## O₆Te₂Ti (P2₁/c)
r²SCAN results
unit cell volume (18 atoms): 236.7 Å³
volume per atom: 13.15 Å³

## AlO₄ScZn (R3m)
PBEsol results
unit cell volume (hexagonal axes, Z = 3): 225.7 Å³

## ThRh4B4 (P42/nmc)
PBEsol results
unit cell volume: 212.9 Å³
number of atoms in the cell: 18

## La₃Sn₄ (Cmcm)
r²SCAN+rVV10 results
unit cell volume: 868.6 Å³
number of atoms in the cell: 28
volume per atom: 31.02 Å³

## Al₂AsIn₃Sb₄ (R3m)
SevenNet-l3i5 (machine-learned potential) results
unit cell volume (hexagonal axes): 978.9 Å³
number of formula units Z: 3

## ordered ZnAl₁.₅Ga₀.₅Te₄ (C2)
PET-OMAD-S (machine-learned potential) results
unit cell volume (28 atoms): 834.0 Å³
volume per atom: 29.78 Å³

## AgAl (P6̄m2)
EAM (force field) results
remark: doubtful: it relaxed to a cell whose proportions differ from the given one's by over 8%
unit cell volume (Z = 1): 33.70 Å³

## Al₃AsGaP₃ (R3m)
r²SCAN results
unit cell volume (hexagonal axes): 505.3 Å³
number of formula units Z: 3